Pb2Al2Si2O9 [Pbcn]; DFT (r2SCAN); elastic tensor component C44 75.0 GPa; elastic tensor component C55 64.7 GPa; elastic tensor component C66 60.7 GPa
orthorhombic NiSmGe2 [Cmcm]; DFT (r2SCAN); elastic tensor component C11 156 GPa; elastic tensor component C12 76.7 GPa; elastic tensor component C13 67.7 GPa; elastic tensor component C22 176 GPa; elastic tensor component C23 97.6 GPa; elastic tensor component C33 165 GPa
monoclinic MgP2 [P2_1/c]; DFT (r2SCAN); elastic tensor component C44 14.9 GPa; elastic tensor component C55 27.3 GPa; elastic tensor component C66 29.7 GPa; elastic tensor component C15 -1.3 GPa; elastic tensor component C25 4.6 GPa; elastic tensor component C35 -0.7 GPa
C20H14F4I2N2O4 [P-1]; r²SCAN+rVV10; elastic tensor component C24 -0.9 GPa; elastic tensor component C25 -1.9 GPa; elastic tensor component C26 1.0 GPa; elastic tensor component C34 -12.3 GPa; elastic tensor component C35 -6.7 GPa; elastic tensor component C36 4.6 GPa
tetragonal Ni5MnAs [P4/mmm]; DFT (r2SCAN); elastic tensor component C11 238 GPa; elastic tensor component C12 141 GPa; elastic tensor component C13 140 GPa; elastic tensor component C33 230 GPa; elastic tensor component C44 101 GPa; elastic tensor component C66 98.1 GPa
Y6Cu5Al [Cmmm]; DFT (r2SCAN); elastic tensor component C11 118 GPa; elastic tensor component C12 47.2 GPa; elastic tensor component C13 52.0 GPa; elastic tensor component C22 121 GPa; elastic tensor component C23 47.7 GPa; elastic tensor component C33 115 GPa
cubic RuNiSr2O6 [Fm-3m]; r²SCAN+U; elastic tensor component C11 243 GPa; elastic tensor component C12 110 GPa; elastic tensor component C44 78.7 GPa
monoclinic C8H22Br2Si3 [C2/c]; r²SCAN+rVV10; elastic tensor component C11 17.3 GPa; elastic tensor component C12 4.8 GPa; elastic tensor component C13 4.7 GPa; elastic tensor component C22 17.2 GPa; elastic tensor component C23 5.4 GPa; elastic tensor component C33 14.4 GPa
rhombohedral Zn2Cu7La3 [R-3m]; DFT (r2SCAN); elastic tensor component C11 103 GPa; elastic tensor component C12 58.4 GPa; elastic tensor component C13 72.5 GPa; elastic tensor component C33 146 GPa; elastic tensor component C44 39.2 GPa; elastic tensor component C14 3.7 GPa
C11H11N5O4 [P-1]; r²SCAN+rVV10; elastic tensor component C44 8.3 GPa; elastic tensor component C55 10.9 GPa; elastic tensor component C66 12.6 GPa; elastic tensor component C14 3.3 GPa; elastic tensor component C15 5.6 GPa; elastic tensor component C16 4.1 GPa
Bi2GeTe4 [R-3m]; r²SCAN+rVV10; elastic tensor component C11 78.4 GPa; elastic tensor component C12 17.4 GPa; elastic tensor component C13 19.3 GPa; elastic tensor component C33 37.7 GPa; elastic tensor component C44 23.6 GPa; elastic tensor component C14 11.5 GPa
tetragonal IrFeCaGe2 [I-4m2]; DFT (r2SCAN); elastic tensor component C11 177 GPa; elastic tensor component C12 63.1 GPa; elastic tensor component C13 80.4 GPa; elastic tensor component C33 171 GPa; elastic tensor component C44 59.0 GPa; elastic tensor component C66 53.6 GPa
hexagonal Mn3Nb2Si [P6_3/mmc]; DFT (r2SCAN); elastic tensor component C11 333 GPa; elastic tensor component C12 94.6 GPa; elastic tensor component C13 104 GPa; elastic tensor component C33 348 GPa; elastic tensor component C44 104 GPa
orthorhombic ordered SrMg0.5Zn0.5Pd [Ibam]; DFT (r2SCAN); elastic tensor component C11 65.2 GPa; elastic tensor component C12 34.2 GPa; elastic tensor component C13 28.0 GPa; elastic tensor component C22 46.2 GPa; elastic tensor component C23 34.2 GPa; elastic tensor component C33 65.0 GPa
BaTa2N4 [Cc]; DFT (r2SCAN); elastic tensor component C11 79.9 GPa; elastic tensor component C12 35.7 GPa; elastic tensor component C13 52.1 GPa; elastic tensor component C22 44.5 GPa; elastic tensor component C23 17.1 GPa; elastic tensor component C33 58.1 GPa
cubic Rh3MnS4 [P-43m]; DFT (r2SCAN) (remark: elastically unstable); elastic tensor component C11 96.7 GPa; elastic tensor component C12 34.8 GPa; elastic tensor component C44 -5.1 GPa